{"compound": "GaNbO₃", "space_group": "C2/m", "method": "DFT-r2SCAN", "volume of the conventional unit cell [Å³]": 232.2, "number of atoms in the cell": 20}
{"compound": "gray tin (Sn)", "method": "MACE-MPA-0 (machine-learned potential)", "unit-cell volume [Å³]": 286.4, "number of atoms in the cell": 8}
{"compound": "H₆Na₂Pd", "space_group": "Fm3̄m", "method": "MS0", "unit cell volume [Å³]": 378.9, "number of formula units Z": 4}
{"compound": "Ir₂Sc₃Zn", "space_group": "P4/mmm", "method": "DFT (LDA)", "conventional cell volume [Å³]": 97.46, "number of atoms in the cell": 6}